Simulation summary

BiPO4 (space group Cmcm); PBEsol; cell volume (24 atoms) 320.0 Å³
Th2Pt2In (space group P4/mbm); r2SCAN; cell volume (10 atoms) 241.2 Å³
V3WO8 (space group P2/m); SevenNet-l3i5 (machine-learned potential) (remark: doubtful: it relaxed to a cell whose proportions differ from the given one's by over 8%); cell volume 131.5 Å³; number of atoms in the cell 12
B2AlSb3 (space group P3m1); PBEsol; cell volume 253.6 Å³; number of formula units Z 2
ZrTiN2 (space group P4/mmm); LDA; cell volume 42.25 Å³; number of atoms in the cell 4; volume per atom 10.56 Å³
AlB2-type TaB2 (space group P6/mmm); r2SCAN; cell volume 27.33 Å³; number of formula units Z 1
RbKCaCl4 (space group I4mm); r2SCAN+rVV10; cell volume (14 atoms) 447.0 Å³
Ti4PtNiAl6 (space group Imm2); r2SCAN+rVV10; cell volume 359.0 Å³; number of atoms in the cell 24; volume per atom 14.96 Å³